NiCoPd2Te6 (R3) by DFT-r2SCAN → dNN(Co–Te) 2.58 Å, dNN(Ni–Te) 2.61 Å, dNN(Pd–Te) 2.69 Å
amorphous Ta38Ga26Ti22Si14 oxide by r2SCAN+rVV10 (remark: a learned potential made the glass) → average Born effective charge of Ga 3.25 e, average Born effective charge of O -2.23 e, average Born effective charge of Si 3.77 e, average Born effective charge of Ta 5.82 e, average Born effective charge of Ti 4.64 e
K2NiF4-type Ca2GeO4 by DFT-HSE06 → computed energy band gap 5.18 eV
Y12Co6In (Im-3) by DFT-r2SCAN → density of electronic states at εF 0.73 per eV per atom